Computed values

Compound  Symmetry  Method  Remark  Result
WFe₇  #229  WC  another spin order may be lower  magnetic moment 13.71 μB per formula unit
BaAgCuCl5  C2/c  r2SCAN+U+rVV10  -  total spin moment 0.00 μB/formula unit
NiFe₈  #139  r2SCAN  -  magnetic moment per formula unit 22.34 μB
Au₂BaP₄  #70  PBE  -  net moment per formula unit 0.00 μB
pyrite-type NiS2  Pa-3  OFR2  in its own antiferromagnetic order  net moment 0.00 μB/formula unit
Mg₃SiO₄F₂  #2  HSE06  -  magnetic moment 0.00 μB per formula unit
HgCdTe2  I-42d  r2SCAN  -  total spin moment 0.00 μB/formula unit
Be₄AgPd  #216  PBEsol  -  net moment 0.00 μB/formula unit